Calculated properties

According to r2SCAN+U shifted to the HSE06 gap, rhombohedral Na₃Cr₃SnO₈ in R3̄m has a direct absorption edge (α = 1 μm⁻¹) of 5.02 eV, a calculated absorption onset relative to the band gap of 0.31 eV, a direct absorption edge (α = 10 μm⁻¹) of 5.33 eV, an α at 589 nm (direct transitions only) of 0.00 per μm and an ideal solar conversion efficiency of a 0.5 micron thick PV cell without phonon-assisted absorption of 0.0 %.
According to r2SCAN shifted to the HSE06 gap, monoclinic K₃CeF₇ in Cm has a direct absorption edge (α = 1 μm⁻¹) of 5.19 eV, a calculated absorption onset relative to the band gap of 0.02 eV, a direct absorption edge (α = 10 μm⁻¹) of 5.34 eV, an α at 589 nm (direct transitions only) of 0.00 per μm and an ideal solar conversion efficiency of a 0.5 micron thick PV cell without phonon-assisted absorption of 0.0 %.
According to r2SCAN+U shifted to the HSE06 gap, rhombohedral Li₃WF₇ in R3m has a direct absorption edge (α = 1 μm⁻¹) of 6.89 eV, a calculated absorption onset relative to the band gap of 3.59 eV, a direct absorption edge (α = 10 μm⁻¹) of 7.43 eV, an α at 589 nm (direct transitions only) of 0.00 per μm and an ideal solar conversion efficiency of a 0.5 micron thick PV cell without phonon-assisted absorption of 0.2 %.
According to r2SCAN shifted to the HSE06 gap, triclinic Ca₁₀InNb₅O₂₄ in P1 has a direct absorption edge (α = 1 μm⁻¹) of 4.87 eV, a calculated absorption onset relative to the band gap of 0.36 eV, a direct absorption edge (α = 10 μm⁻¹) of 5.29 eV, an α at 589 nm (direct transitions only) of 0.00 per μm and an ideal solar conversion efficiency of a 0.5 micron thick PV cell without phonon-assisted absorption of 0.0 %.
According to r2SCAN shifted to the HSE06 gap, orthorhombic CsMgPO₄ in Pnma has a direct absorption edge (α = 1 μm⁻¹) of 7.79 eV, a calculated absorption onset relative to the band gap of 1.50 eV, a direct absorption edge (α = 10 μm⁻¹) of 8.20 eV, an α at 589 nm (direct transitions only) of 0.00 per μm and an ideal solar conversion efficiency of a 0.5 micron thick PV cell without phonon-assisted absorption of 0.0 %.
According to r2SCAN+U shifted to the HSE06 gap, rhombohedral FrCr(CO₃)₂ in R3̄ has a direct absorption edge (α = 1 μm⁻¹) of 4.75 eV, a calculated absorption onset relative to the band gap of 0.10 eV, a direct absorption edge (α = 10 μm⁻¹) of 4.82 eV, an α at 589 nm (direct transitions only) of 0.00 per μm and an ideal solar conversion efficiency of a 0.5 micron thick PV cell without phonon-assisted absorption of 0.0 %.
At the r2SCAN shifted to the HSE06 gap level, monoclinic Na₈Ga₂O₇ in P2₁/c shows a direct absorption edge (α = 1 μm⁻¹) of 4.01 eV, a calculated absorption onset relative to the band gap of 0.03 eV, a direct absorption edge (α = 10 μm⁻¹) of 4.51 eV, an α at 589 nm (direct transitions only) of 0.00 per μm and an ideal solar conversion efficiency of a 0.5 micron thick PV cell without phonon-assisted absorption of 0.0 %.
According to r2SCAN+rVV10 shifted to the HSE06 gap, triclinic CH₆N₆O₅ in P1̄ has a direct absorption edge (α = 1 μm⁻¹) of 4.81 eV, a calculated absorption onset relative to the band gap of 0.02 eV, a direct absorption edge (α = 10 μm⁻¹) of 5.10 eV, an α at 589 nm (direct transitions only) of 0.00 per μm and an ideal solar conversion efficiency of a 0.5 micron thick PV cell without phonon-assisted absorption of 0.0 %.
According to r2SCAN shifted to the HSE06 gap, orthorhombic Gd₃NbO₄S₃ in Pna2₁ has a direct absorption edge (α = 1 μm⁻¹) of 3.54 eV, a calculated absorption onset relative to the band gap of 0.13 eV, a direct absorption edge (α = 10 μm⁻¹) of 3.65 eV, an α at 589 nm (direct transitions only) of 0.00 per μm and an ideal solar conversion efficiency of a 0.5 micron thick PV cell without phonon-assisted absorption of 1.2 %.
According to r2SCAN shifted to the HSE06 gap, BiScO3 in Pnma has a direct absorption edge (α = 1 μm⁻¹) of 4.10 eV, a calculated absorption onset relative to the band gap of 0.09 eV, a direct absorption edge (α = 10 μm⁻¹) of 4.43 eV, an α at 589 nm (direct transitions only) of 0.00 per μm and an ideal solar conversion efficiency of a 0.5 micron thick PV cell without phonon-assisted absorption of 0.0 %.
At the r2SCAN+rVV10 shifted to the HSE06 gap level, orthorhombic Ba₃BiO₃Cl₃ in Pnma shows a direct absorption edge (α = 1 μm⁻¹) of 5.15 eV, a calculated absorption onset relative to the band gap of 0.01 eV, a direct absorption edge (α = 10 μm⁻¹) of 5.17 eV, an α at 589 nm (direct transitions only) of 0.00 per μm and an ideal solar conversion efficiency of a 0.5 micron thick PV cell without phonon-assisted absorption of 0.0 %.
According to r2SCAN+U shifted to the HSE06 gap, triclinic BaFe(SeO₄)₂ in P1̄ has a direct absorption edge (α = 1 μm⁻¹) of 3.71 eV, a calculated absorption onset relative to the band gap of 0.96 eV, a direct absorption edge (α = 10 μm⁻¹) of 5.65 eV, an α at 589 nm (direct transitions only) of 0.00 per μm and an ideal solar conversion efficiency of a 0.5 micron thick PV cell without phonon-assisted absorption of 0.9 %.
According to r2SCAN+rVV10 shifted to the HSE06 gap, monoclinic Cs₂RbHoCl₆ in P2₁/c (remark: 4f levels left out) has a direct absorption edge (α = 1 μm⁻¹) of 6.93 eV, a calculated absorption onset relative to the band gap of 0.14 eV, a direct absorption edge (α = 10 μm⁻¹) of 7.04 eV, an α at 589 nm (direct transitions only) of 0.00 per μm and an ideal solar conversion efficiency of a 0.5 micron thick PV cell without phonon-assisted absorption of 0.0 %.
At the r2SCAN shifted to the HSE06 gap level, Li3SmDy2S6 in C2/m (remark: 4f levels left out) shows a direct absorption edge (α = 1 μm⁻¹) of 3.76 eV, a calculated absorption onset relative to the band gap of 0.98 eV, a direct absorption edge (α = 10 μm⁻¹) of 3.83 eV, an α at 589 nm (direct transitions only) of 0.00 per μm and an ideal solar conversion efficiency of a 0.5 micron thick PV cell without phonon-assisted absorption of 0.3 %.
At the r2SCAN shifted to the HSE06 gap level, monoclinic BaZnGaF₇ in P2₁/c shows a direct absorption edge (α = 1 μm⁻¹) of 8.32 eV, a calculated absorption onset relative to the band gap of 0.91 eV, a direct absorption edge (α = 10 μm⁻¹) of 9.00 eV, an α at 589 nm (direct transitions only) of 0.00 per μm and an ideal solar conversion efficiency of a 0.5 micron thick PV cell without phonon-assisted absorption of 0.0 %.
At the r2SCAN+rVV10 shifted to the HSE06 gap level, monoclinic C₉H₈Cl₂O in P2₁/c shows a direct absorption edge (α = 1 μm⁻¹) of 3.99 eV, a calculated absorption onset relative to the band gap of 0.24 eV, a direct absorption edge (α = 10 μm⁻¹) of 4.08 eV, an α at 589 nm (direct transitions only) of 0.00 per μm and an ideal solar conversion efficiency of a 0.5 micron thick PV cell without phonon-assisted absorption of 0.1 %.
According to r2SCAN+U shifted to the HSE06 gap, alpha-CrPO₄ has a direct absorption edge (α = 1 μm⁻¹) of 4.51 eV, a calculated absorption onset relative to the band gap of 0.05 eV, a direct absorption edge (α = 10 μm⁻¹) of 5.51 eV, an α at 589 nm (direct transitions only) of 0.00 per μm and an ideal solar conversion efficiency of a 0.5 micron thick PV cell without phonon-assisted absorption of 0.0 %.
According to r2SCAN+rVV10 shifted to the HSE06 gap, monoclinic RaSrSiS₄ in P2₁/m has a direct absorption edge (α = 1 μm⁻¹) of 4.53 eV, a calculated absorption onset relative to the band gap of 0.31 eV, a direct absorption edge (α = 10 μm⁻¹) of 4.93 eV, an α at 589 nm (direct transitions only) of 0.00 per μm and an ideal solar conversion efficiency of a 0.5 micron thick PV cell without phonon-assisted absorption of 0.0 %.
According to r2SCAN+U shifted to the HSE06 gap, monoclinic MnSeO₃ in P2₁/c has a direct absorption edge (α = 1 μm⁻¹) of 4.89 eV, a calculated absorption onset relative to the band gap of 0.15 eV, a direct absorption edge (α = 10 μm⁻¹) of 5.30 eV, an α at 589 nm (direct transitions only) of 0.00 per μm and an ideal solar conversion efficiency of a 0.5 micron thick PV cell without phonon-assisted absorption of 0.0 %.
At the r2SCAN shifted to the HSE06 gap + SOC level, rhombohedral CaBi₂SnO₆ in R3 shows a direct absorption edge (α = 1 μm⁻¹) of 3.78 eV, a calculated absorption onset relative to the band gap of 0.05 eV, a direct absorption edge (α = 10 μm⁻¹) of 3.84 eV, an α at 589 nm (direct transitions only) of 0.00 per μm and an ideal solar conversion efficiency of a 0.5 micron thick PV cell without phonon-assisted absorption of 0.3 %.
According to r2SCAN shifted to the HSE06 gap, hexagonal Rb₃ReF₈ in P6₃mc has a direct absorption edge (α = 1 μm⁻¹) of 5.20 eV, a calculated absorption onset relative to the band gap of 1.49 eV, a direct absorption edge (α = 10 μm⁻¹) of 7.45 eV, an α at 589 nm (direct transitions only) of 0.00 per μm and an ideal solar conversion efficiency of a 0.5 micron thick PV cell without phonon-assisted absorption of 0.0 %.
According to r2SCAN shifted to the HSE06 gap, orthorhombic Y₃Si₂O₈Cl in Pnma has a direct absorption edge (α = 1 μm⁻¹) of 6.99 eV, a calculated absorption onset relative to the band gap of 0.67 eV, a direct absorption edge (α = 10 μm⁻¹) of 7.72 eV, an α at 589 nm (direct transitions only) of 0.00 per μm and an ideal solar conversion efficiency of a 0.5 micron thick PV cell without phonon-assisted absorption of 0.0 %.
According to r2SCAN+rVV10 shifted to the HSE06 gap, C24H26N4 in P-1 has a direct absorption edge (α = 1 μm⁻¹) of 3.46 eV, a calculated absorption onset relative to the band gap of 0.03 eV, a direct absorption edge (α = 10 μm⁻¹) of 4.19 eV, an α at 589 nm (direct transitions only) of 0.00 per μm and an ideal solar conversion efficiency of a 0.5 micron thick PV cell without phonon-assisted absorption of 0.7 %.
At the r2SCAN shifted to the HSE06 gap level, rhombohedral GdBiO₃ in R3̄ shows a direct absorption edge (α = 1 μm⁻¹) of 4.06 eV, a calculated absorption onset relative to the band gap of 0.17 eV, a direct absorption edge (α = 10 μm⁻¹) of 4.75 eV, an α at 589 nm (direct transitions only) of 0.00 per μm and an ideal solar conversion efficiency of a 0.5 micron thick PV cell without phonon-assisted absorption of 0.0 %.
At the r2SCAN shifted to the HSE06 gap level, triclinic K₁₀Be₄O₉ in P1̄ shows a direct absorption edge (α = 1 μm⁻¹) of 4.60 eV, a calculated absorption onset relative to the band gap of 0.54 eV, a direct absorption edge (α = 10 μm⁻¹) of 5.98 eV, an α at 589 nm (direct transitions only) of 0.00 per μm and an ideal solar conversion efficiency of a 0.5 micron thick PV cell without phonon-assisted absorption of 0.0 %.
According to r2SCAN shifted to the HSE06 gap, monoclinic Mg₂HfSnN₄ in P2/m has a direct absorption edge (α = 1 μm⁻¹) of 2.94 eV, a calculated absorption onset relative to the band gap of 0.13 eV, a direct absorption edge (α = 10 μm⁻¹) of 3.64 eV, an α at 589 nm (direct transitions only) of 0.00 per μm and an ideal solar conversion efficiency of a 0.5 micron thick PV cell without phonon-assisted absorption of 5.0 %.
According to r2SCAN shifted to the HSE06 gap, monoclinic Y₂MnO₂Se₂ in C2/m has a direct absorption edge (α = 1 μm⁻¹) of 3.11 eV, a calculated absorption onset relative to the band gap of 0.28 eV, a direct absorption edge (α = 10 μm⁻¹) of 3.56 eV, an α at 589 nm (direct transitions only) of 0.00 per μm and an ideal solar conversion efficiency of a 0.5 micron thick PV cell without phonon-assisted absorption of 3.5 %.
At the r2SCAN shifted to the HSE06 gap level, rhombohedral AgAsS₂O₈ in R3̄ shows a direct absorption edge (α = 1 μm⁻¹) of 5.12 eV, a calculated absorption onset relative to the band gap of 0.22 eV, a direct absorption edge (α = 10 μm⁻¹) of 5.19 eV, an α at 589 nm (direct transitions only) of 0.00 per μm and an ideal solar conversion efficiency of a 0.5 micron thick PV cell without phonon-assisted absorption of 0.0 %.
At the r2SCAN+rVV10 shifted to the HSE06 gap level, monoclinic LiSH·H₂O in C2/m shows a direct absorption edge (α = 1 μm⁻¹) of 5.57 eV, a calculated absorption onset relative to the band gap of 0.08 eV, a direct absorption edge (α = 10 μm⁻¹) of 6.17 eV, an α at 589 nm (direct transitions only) of 0.00 per μm and an ideal solar conversion efficiency of a 0.5 micron thick PV cell without phonon-assisted absorption of 0.0 %.
At the r2SCAN+rVV10 shifted to the HSE06 gap level, monoclinic C₆H₁₂CaO₁₂Zn in C2/c shows a direct absorption edge (α = 1 μm⁻¹) of 6.83 eV, a calculated absorption onset relative to the band gap of 0.69 eV, a direct absorption edge (α = 10 μm⁻¹) of 7.30 eV, an α at 589 nm (direct transitions only) of 0.00 per μm and an ideal solar conversion efficiency of a 0.5 micron thick PV cell without phonon-assisted absorption of 0.0 %.
According to r2SCAN+rVV10 shifted to the HSE06 gap, triclinic CuH₁₀As₄O₁₆ in P1̄ has a direct absorption edge (α = 1 μm⁻¹) of 4.83 eV, a calculated absorption onset relative to the band gap of 0.23 eV, a direct absorption edge (α = 10 μm⁻¹) of 6.11 eV, an α at 589 nm (direct transitions only) of 0.00 per μm and an ideal solar conversion efficiency of a 0.5 micron thick PV cell without phonon-assisted absorption of 0.0 %.
At the r2SCAN+rVV10 shifted to the HSE06 gap level, monoclinic C₁₆H₁₇NO in P2₁ shows a direct absorption edge (α = 1 μm⁻¹) of 5.07 eV, a calculated absorption onset relative to the band gap of 0.05 eV, a direct absorption edge (α = 10 μm⁻¹) of 5.63 eV, an α at 589 nm (direct transitions only) of 0.00 per μm and an ideal solar conversion efficiency of a 0.5 micron thick PV cell without phonon-assisted absorption of 0.0 %.